First-principles data

| Compound | Symmetry | System | Functional | Remark | Result |
|---|---|---|---|---|---|
| CdGaAsS | R3m, no. 160 | hole transport | r2SCAN+SOC | The undoped crystal's own electrons and holes change the coefficient by 10 μV/K or more up to 10¹⁸ per cm³ at 900 K, and the second set's often at heavier doping and lower temperature too. Those values hang on the gap, and on giving electrons and holes the same relaxation time. r2SCAN usually makes a gap too narrow. HSE06 gives these bands a gap of 1.30 eV | S (600 K, doping 1e+18 cm⁻³) 523 μV K⁻¹; S (600 K, doping 1e+19 cm⁻³) 333 μV K⁻¹; S (600 K, doping 1e+20 cm⁻³) 180 μV K⁻¹; S (600 K, doping 1e+21 cm⁻³) 66 μV K⁻¹ |
| HfZr3O8 | I-42m | holes | HSE06+SOC | - | S (600 K, doping 1e+18 cm⁻³) 856 μV K⁻¹; S (600 K, doping 1e+19 cm⁻³) 658 μV K⁻¹; S (600 K, doping 1e+20 cm⁻³) 460 μV K⁻¹; S (600 K, doping 1e+21 cm⁻³) 265 μV K⁻¹ |
| SrIn | Fdd2, no. 43 | CB electrons | HSE06+SOC | - | S (600 K, doping 1e+18 cm⁻³) -65 μV K⁻¹; S (600 K, doping 1e+19 cm⁻³) -67 μV K⁻¹; S (600 K, doping 1e+20 cm⁻³) -79 μV K⁻¹; S (600 K, doping 1e+21 cm⁻³) -70 μV K⁻¹ |
| CdGaSbTe | R3m, no. 160 | CB electrons | HSE06+SOC | - | S (600 K, doping 1e+18 cm⁻³) -215 μV K⁻¹; S (600 K, doping 1e+19 cm⁻³) -93 μV K⁻¹ |